Computed values

When SrFe2Al9 in P6/mmm is calculated with r2SCAN, the energy above hull is 0.0 meV/atom, the cohesive energy is 3.87 eV/atom, the states at Fermi level is 0.39 per eV per atom, the unenhanced Sommerfeld coefficient is 11.0 mJ/(mol K²) and the density is 3.46 g/cm³.

We ran r²SCAN+rVV10 on tetragonal Ba2Sc2P2O in I4/mmm and found that its energy above hull is 0.0 meV/atom, its cohesive energy is 5.18 eV/atom, its states at Fermi level is 0.62 per eV per atom, its unenhanced Sommerfeld coefficient is 10.15 mJ/(mol K²) and its density is 3.93 g/cm³.